First-principles data

r2SCAN+rVV10 and r2SCAN predicts that ZnHgTe₂ (space group Cm) (remark: signs depend on the cell's orientation) has a piezoelectric stress constant (e31) of 0.01 C/m², a piezoelectric stress constant (e32) of -0.08 C/m², a piezoelectric stress constant (e33) of 0.04 C/m² and a piezoelectric stress constant (e35) of -0.06 C/m². SevenNet-l3i5 (machine-learned potential) gives PbGaIO₆ (space group P312) a volume per atom of 14.4 A^3/atom. r2SCAN predicts that PuTbBaO₆ (space group P3̄1c) has a total magnetic moment μ_tot excluding 4f electrons of 1 μB per formula unit and a non-4f contribution to the magnetisation of 0.073 T. r2SCAN+rVV10 with HSE06 band edges predicts that orthorhombic SiS₂(010) grown on orthorhombic InGaN₂(100) [wurtzite (11-20)] has a valence band offset E_v(SiS₂) − E_v(InGaN₂) of -1.21 eV and a conduction band offset E_c(SiS₂) − E_c(InGaN₂) of 1.07 eV.